Simulation summary

Q: What does r2SCAN+D3(BJ) give for Ba2In2O5 (I-42m)?
A: The conventional cell volume (Z = 2) is 309.8 Å³.

Q: What does DFT-r2SCAN give for NpTcB4 (Pbam)?
A: The conventional cell volume (24 atoms) is 249.6 Å³.

Q: What does AM05 give for cubic Laves phase Co2Ta?
A: The conventional cell volume is 291.8 Å³ and the number of atoms in the cell is 24.

Q: What does DFT-r2SCAN give for V3B4 (P42/nmc)?
A: The conventional cell volume (14 atoms) is 117.9 Å³ and the volume per atom is 8.420 Å³.

Q: What does PW91 give for VCoTe4 (Cmmm)?
A: The conventional cell volume is 296.7 Å³ and the number of formula units Z is 2.

Q: What does DFT-r2SCAN give for uranium oxide selenide (P4/nmm)?
A: The conventional cell volume (6 atoms) is 108.2 Å³.

Task: estimate the DFT-r2SCAN result for PrV2O6(IO3) (Pbcm).
Answer: conventional cell volume (Z = 4) 744.1 Å³ and volume per atom 14.31 Å³

Task: estimate the PET-OMAD-S (machine-learned potential) result for Ru4Ti3Ge4 (Immm).
Answer: conventional cell volume (Z = 2) 334.0 Å³

Task: estimate the WC result for HgNaCsSe2 (I-4m2).
Answer: conventional cell volume (10 atoms) 297.2 Å³ and volume per atom 29.72 Å³

Task: estimate the MACE-MPA-0 (machine-learned potential) result for hexagonal close-packed nickel.
Answer: conventional cell volume (2 atoms) 21.79 Å³

Q: What does r2SCAN+U give for Mn2MoO2(BO3) (Pbam)?
A: The conventional cell volume (36 atoms) is 396.0 Å³.

Q: What does DFT-PBE give for MnRbS2 (C2/m)?
A: The conventional cell volume is 178.8 Å³ and the number of formula units Z is 2.

Task: estimate the DFT-PBEsol result for NbSi7C8 (P3m1).
Answer: conventional cell volume 172.6 Å³ and number of atoms in the cell 16

Task: estimate the PBE+D3(BJ) result for MoAsBr (R3m).
Answer: conventional cell volume (hexagonal axes) 177.7 Å³ and number of formula units Z 3

Q: What does DFT-r2SCAN give for K8SrCaW4ReO20(AsO4) (P1)?
A: The conventional cell volume is 753.6 Å³, the number of formula units Z is 1 and the volume per atom is 18.84 Å³.

Task: estimate the PBEsol+D3(BJ)-ATM result for L10 VIr (P4/mmm).
Answer: conventional cell volume 26.36 Å³ and number of atoms in the cell 2

Q: What does DFT-PBEsol give for Hf2GaC (Cmcm)?
A: The conventional cell volume (16 atoms) is 254.4 Å³.

Task: estimate the MACE-MPA-0 (machine-learned potential) result for Hf2ScKO6 (Amm2).
Answer: conventional cell volume 281.3 Å³ and number of formula units Z 2

Q: What does PET-OMAD-S (machine-learned potential) give for KLiMoO4 (I-4)?
A: The conventional cell volume (Z = 2) is 263.0 Å³.

Task: estimate the optB88-vdW result for W2Nb2S7Se (Pm).
Answer: conventional cell volume 234.1 Å³ and number of formula units Z 1

Task: estimate the PET-OMat-S (machine-learned potential) result for PbIn2 (Fm-3m).
Answer: conventional cell volume 410.9 Å³ and number of atoms in the cell 12

Task: estimate the DFT-r2SCAN result for SrTeF6 (P21/c).
Answer: conventional cell volume 458.6 Å³, number of atoms in the cell 32 and volume per atom 14.33 Å³

Q: What does r2SCAN+U give for Re3Ti5Sr6Ba2O24 (R-3)?
A: The conventional cell volume (hexagonal axes, 120 atoms) is 1484 Å³ and the volume per atom is 12.37 Å³.

Q: What does DFT-r2SCAN give for FeCoAlGe (F-43m)?
A: The conventional cell volume (Z = 4) is 184.3 Å³.